crystal	space group	functional	result
monoclinic MgO2Zn	Pm	MACE-MPA-0+D3(BJ) (machine-learned potential)	cell volume 191.4 Å³; number of atoms in the cell 16
monoclinic Ag2AuPdSi6	P2	PBEsol	volume of the unit cell 164.1 Å³; number of atoms in the cell 10
tetragonal BrInO4Sb2	P4/mmm	revTPSS	unit cell volume (8 atoms) 125.3 Å³
orthorhombic H6HfRu2Zr	Amm2	r2SCAN	volume of the conventional unit cell 174.4 Å³; number of formula units Z 2